First-principles data

| Formula | Space group | Theory | Result |
|---|---|---|---|
| Al4Nb2Hf | I4/mmm | DFT (r2SCAN) | cell volume V 243.3 Å³; number of atoms in the cell 14 |
| Bi16O25 | I-42m | hybrid DFT (HSE06) | cell volume V (82 atoms) 1389 Å³ |
| Sn4CuPd | P4/mmm | PET-OMAD-S (machine-learned potential) | cell volume V 132.1 Å³; number of formula units Z 1; volume per atom 22.02 Å³ |
| Ni5FeV2 | Pbam | DFT (r2SCAN) | cell volume V 178.1 Å³; number of formula units Z 2 |